DFT results

amorphous 34BaO·8ZrO2·58TeO2 by r2SCAN+rVV10 (remark: a learned potential made the glass) => vibrational contribution to the entropy at room temperature 3.30 k_B per atom, zero-point vibrational energy (ZPVE) 56.0 meV/atom
Sc3VO6 [R-3] by r2SCAN+U => phonon entropy at 50 K 4 J/(mol K), phonon entropy at 100 K 26 J/(mol K), phonon entropy at 200 K 96 J/(mol K), phonon entropy at 298 K 163 J/(mol K), phonon entropy at 600 K 313 J/(mol K), phonon entropy at 1000 K 434 J/(mol K)
Ga3PtSc2 [P3m1] by r2SCAN => ΔE_hull 61 meV/atom, crystal binding energy relative to isolated atoms 4.59 eV atom⁻¹, N(E_F) 0.54 per eV per atom, bare linear specific-heat coefficient γ_b 7.62 mJ/(mol K²), ρ 7.62 g/cm3, E_form (SOC) -0.876 eV atom⁻¹
GaZn2CuLa [Imm2] by r2SCAN => ΔE_hull 55 meV/atom, crystal binding energy relative to isolated atoms 3.13 eV atom⁻¹, N(E_F) 0.61 per eV per atom, bare linear specific-heat coefficient γ_b 7.20 mJ/(mol K²), ρ 7.09 g/cm3
InSb3F18 [P-3c1] by r2SCAN+rVV10 => phonon entropy at 50 K 64 J/(mol K), phonon entropy at 100 K 178 J/(mol K), phonon entropy at 200 K 387 J/(mol K), phonon entropy at 298 K 550 J/(mol K), phonon entropy at 600 K 889 J/(mol K), phonon entropy at 1000 K 1157 J/(mol K)
Ti2CaO5 [C2/c] by a learned potential, harmonic, at constant volume, without any electrons' part, on a structure that the potential relaxed and DFT didn't => harmonic phonon heat capacity at 298 K calculated with a machine-learned potential 148.0 J/(mol K)
Mg6Au5In [Immm] by r2SCAN => ΔE_hull 23 meV/atom, crystal binding energy relative to isolated atoms 3.01 eV atom⁻¹, N(E_F) 0.29 per eV per atom, bare linear specific-heat coefficient γ_b 8.3 mJ/(mol K²), ρ 9.49 g/cm3, E_form (SOC) -0.537 eV atom⁻¹
Ba3SiS5 [I4/mcm] by r2SCAN+rVV10 => phonon entropy at 50 K 44.1 J/(mol K), phonon entropy at 100 K 120.6 J/(mol K), phonon entropy at 200 K 234.9 J/(mol K), phonon entropy at 298 K 313.2 J/(mol K), phonon entropy at 600 K 462.6 J/(mol K), phonon entropy at 1000 K 575.1 J/(mol K)
In7Au4La3 [C2/m] by r2SCAN => ΔE_hull 0.0 meV/atom, crystal binding energy relative to isolated atoms 3.71 eV atom⁻¹, N(E_F) 0.37 per eV per atom, bare linear specific-heat coefficient γ_b 12.2 mJ/(mol K²), ρ 9.78 g/cm3, E_form (SOC) -0.711 eV atom⁻¹
amorphous 63La2O3·37Nb2O5 by r2SCAN+rVV10 (remark: a learned potential made the glass) => vibrational contribution to the entropy at room temperature 2.81 k_B per atom, zero-point vibrational energy (ZPVE) 59.4 meV/atom
Al2AgCuCo4 [Cmmm], biaxially strained by +4.5% in the (001) plane, cell otherwise fixed by PBEsol+DMFT => γ_el 169.44 mJ/(mol K²)
CdIrCa2N [P4/mmm] by r2SCAN => ΔE_hull 5 meV/atom, crystal binding energy relative to isolated atoms 4.08 eV atom⁻¹, N(E_F) 0.25 per eV per atom, bare linear specific-heat coefficient γ_b 2.90 mJ/(mol K²), ρ 6.76 g/cm3, E_form (SOC) -0.650 eV atom⁻¹
Ti2Ge [P-62m] by PBEsol+DMFT at 600 K with a fixed double counting => proportion of states on the magnetic ions at the poorer edge of the DMFT band gap, defined as 0 if the gap is absent or set by a broad band 0.00 %, electronic heat capacity coefficient by DMFT 4.56 mJ/(mol K²)
MgScY2 [P4/mmm] by r2SCAN => ΔE_hull 44 meV/atom, crystal binding energy relative to isolated atoms 3.51 eV atom⁻¹, N(E_F) 0.87 per eV per atom, bare linear specific-heat coefficient γ_b 8.24 mJ/(mol K²), ρ 3.59 g/cm3
V5Sb [Cmmm] by r2SCAN => ΔE_hull 83 meV/atom, crystal binding energy relative to isolated atoms 4.42 eV atom⁻¹, N(E_F) 0.73 per eV per atom, bare linear specific-heat coefficient γ_b 10.32 mJ/(mol K²), ρ 7.19 g/cm3, E_form (SOC) -0.101 eV atom⁻¹
YLaCa [P4/nmm] by r2SCAN => ΔE_hull 35 meV/atom, crystal binding energy relative to isolated atoms 3.34 eV atom⁻¹, N(E_F) 0.58 per eV per atom, bare linear specific-heat coefficient γ_b 4.08 mJ/(mol K²), ρ 3.87 g/cm3